{"formula": "Sn₄CuPd₃Ca₂", "sg": "P4̄m2, tetragonal", "xc": "DFT-r2SCAN", "formation energy [eV per atom]": -0.6}
{"formula": "NbZrSi₂As₂", "sg": "P4mm, tetragonal", "xc": "r2SCAN+SOC", "formation energy [eV per atom]": -0.7}
{"formula": "InMn₂TlCl₆", "sg": "C2/c, monoclinic", "xc": "r2SCAN+U+rVV10", "formation energy [eV per atom]": -1.3}
{"formula": "In₄Ni₂Sc₅", "sg": "Pbam, orthorhombic", "xc": "DFT-r2SCAN", "formation energy [eV per atom]": -0.6}
{"formula": "IrTaGe", "sg": "P4̄3m, cubic", "xc": "DFT-r2SCAN", "formation energy [eV per atom]": -0.4}
{"formula": "AuCaBa₃", "sg": "Pm3̄m, cubic", "xc": "DFT-r2SCAN", "formation energy [eV per atom]": -0.3}
{"formula": "epidote (Ca₂FeAl₂Si₃O₁₃H)", "xc": "r2SCAN+U", "formation energy [eV per atom]": -3.0, "measured": "formation enthalpy = -6458.4 kJ/mol (epidote, 298 K, derived from phase equilibrium experiments)"}
{"formula": "CuNi₃", "sg": "Cmmm, orthorhombic", "xc": "DFT-r2SCAN", "formation energy [eV per atom]": 0.0}
{"formula": "AlPtYb", "sg": "Pnma, orthorhombic", "xc": "DFT-r2SCAN", "formation energy [eV per atom]": -1.2}
{"formula": "ZrCuRbS₃", "sg": "Cmcm, orthorhombic", "xc": "HSE06+D3", "formation energy [eV per atom]": -1.5}
{"formula": "Ag₄Li₅GeSb₂", "sg": "P3m1, trigonal", "xc": "DFT-r2SCAN", "formation energy [eV per atom]": -0.4}
{"formula": "AlInCu₂S₄", "sg": "I4̄2m, tetragonal", "xc": "PET-OMat-S (machine-learned potential)", "formation energy [eV per atom]": -0.7}
{"formula": "TiMoPt2Al4", "sg": "Pmmm", "xc": "DFT-r2SCAN", "formation energy [eV per atom]": -0.6}
{"formula": "In2GaAsBi2", "sg": "Imm2", "xc": "DFT-PBEsol", "formation energy [eV per atom]": 0.0}
{"formula": "GaCsNH", "sg": "P3m1, trigonal", "xc": "DFT-PBEsol", "formation energy [eV per atom]": -0.1}
{"formula": "AlSiSe", "sg": "R3̄m, rhombohedral", "xc": "r2SCAN+D4", "formation energy [eV per atom]": -0.6}
{"formula": "Zn₂BeSe₂Te", "sg": "P3m1, trigonal", "xc": "DFT-HSE06", "formation energy [eV per atom]": -0.8}
{"formula": "FeCuRbBr₅", "sg": "P1, triclinic", "xc": "r2SCAN+U+rVV10", "formation energy [eV per atom]": -0.9}
{"formula": "Al₄In₂PSb₅", "sg": "Cm, monoclinic", "xc": "DFT-r2SCAN", "formation energy [eV per atom]": -0.3}
{"formula": "PbLaAgSeTe2", "sg": "Cmcm", "xc": "vdW-DF-cx", "remark": "doubtful: it includes the strain energy of another functional's geometry", "formation energy [eV per atom]": -0.8}
{"formula": "Pd₃ErS₄", "sg": "Pm3̄n, cubic", "xc": "DFT-r2SCAN", "formation energy [eV per atom]": -1.0}
{"formula": "MnSi₂O₆", "sg": "C2/c, monoclinic", "xc": "DFT-r2SCAN", "formation energy [eV per atom]": -2.6}
{"formula": "ZnCu₂SiSeS₃", "sg": "Cm, monoclinic", "xc": "DFT-HSE06", "formation energy [eV per atom]": -0.7}
{"formula": "FeCdTl₂F₆", "sg": "Immm, orthorhombic", "xc": "r2SCAN+U", "formation energy [eV per atom]": -2.3}